Computed values

Sr2ZrNbO6 (space group P4/mmm) / PET-OMat-S (machine-learned potential) / cell volume V: 141.3 Å³ / number of atoms in the cell: 10
In2GaSb2As (space group P3m1) / PBE+D3(BJ) / conventional cell volume (Z = 2): 374.7 Å³
Al4N2AsSb (space group P3m1) / MACE-MPA-0 (machine-learned potential) / unit cell volume (8 atoms): 134.1 Å³
TiSiC2 (space group Pmn21) / PET-MAD-S 1.6 (machine-learned potential) / unit cell volume: 93.29 Å³ / number of atoms in the cell: 8
B2 CoAl / r2SCAN meta-GGA / unit cell volume (2 atoms): 22.45 Å³
EuTiO3 (space group I4/mcm) / PBE+U / conventional cell volume: 243.8 Å³ / number of formula units Z: 4 / volume per atom: 12.19 Å³
Mn2Ga6P (space group Cmm2) / r2SCAN meta-GGA / conventional cell volume: 2513 Å³ / number of atoms in the cell: 144 / volume per atom: 17.45 Å³
As2Te5 (space group C2/m) / rVV10 / cell volume V: 456.6 Å³ / number of formula units Z: 2 / volume per atom: 32.61 Å³
BiNi4O8 (space group R-3m) / r2SCAN meta-GGA / conventional cell volume (hexagonal axes): 475.4 Å³ / number of formula units Z: 3
Zn4AlO5 (space group I-4) / r2SCAN meta-GGA / unit cell volume: 235.4 Å³ / number of atoms in the cell: 20 / volume per atom: 11.77 Å³
Zr2GaSb3 (space group P-4m2) / SevenNet-0 (machine-learned potential) / unit cell volume: 137.1 Å³ / number of formula units Z: 1
Fr2KSmF6 (space group Fm-3m) / r2SCAN meta-GGA / unit cell volume: 889.2 Å³ / number of atoms in the cell: 40
bertrandite Be4Si2O7(OH)2 / rev-vdW-DF2 / cell volume V: 608.6 Å³ / number of atoms in the cell: 68
CaEuPb (space group Pnma) / r2SCAN meta-GGA / cell volume V: 410.5 Å³ / number of formula units Z: 4
NaNbO2 (space group P63/mmc) / DFT (PBEsol) / volume of the conventional unit cell: 86.56 Å³ / number of formula units Z: 2
beta-Sn / PET-OMat-S (machine-learned potential) / cell volume V: 113.9 Å³ / number of atoms in the cell: 4
Ag3Ge (space group Pm-3m) / DFT (PBEsol) / unit-cell volume: 67.17 Å³ / number of atoms in the cell: 4
Ag4Cu3F10 (space group Immm) / r2SCAN+U / volume of the unit cell: 441.7 Å³ / number of formula units Z: 2
Yb7Pb3O2 (space group I4/mmm) / r2SCAN meta-GGA / unit cell volume: 583.9 Å³ / number of formula units Z: 2
Pb2SbI (space group R-3m) / r2SCAN+rVV10 / unit cell volume (hexagonal axes, 12 atoms): 427.0 Å³
SrCaMg4In2Sn2 (space group Amm2) / DFT (PBEsol) / unit-cell volume: 533.7 Å³ / number of atoms in the cell: 20
Hf5Si2N3 (space group R-3m) / N12 / unit cell volume (hexagonal axes): 407.9 Å³ / number of formula units Z: 3
Nb2BP (space group P63/mmc) / HISS / conventional cell volume (8 atoms): 110.5 Å³
Mg2MnN3 (space group P-1) / DFT (PBEsol) / cell volume (12 atoms): 138.8 Å³
LaAlGeO5 (space group C2/c) / r2SCAN meta-GGA / unit cell volume: 383.4 Å³ / number of formula units Z: 4
C40 WSi2 / r2SCAN meta-GGA / unit-cell volume (Z = 3): 120.0 Å³ / volume per atom: 13.34 Å³
Al3InP4 (space group Amm2) / PET-OMat-S (machine-learned potential) / conventional cell volume: 354.2 Å³ / number of atoms in the cell: 16 / volume per atom: 22.14 Å³
ilmenite-type CaSnO3 / DFT (PBEsol) / unit cell volume (hexagonal axes, Z = 6): 399.6 Å³
Cs4Te2Se3S (space group Pc) / r2SCAN+rVV10 / conventional cell volume: 755.4 Å³ / number of formula units Z: 2 / volume per atom: 37.77 Å³
NaYF4 (space group R-3m) / DFT (PBEsol) / cell volume V (hexagonal axes, Z = 3): 248.8 Å³
PdCu5 (space group Cmmm) / r2SCAN meta-GGA / conventional cell volume: 144.8 Å³ / number of atoms in the cell: 12
Te (space group Pmma) / PET-OMat-S (machine-learned potential) / cell volume V: 136.2 Å³ / number of atoms in the cell: 4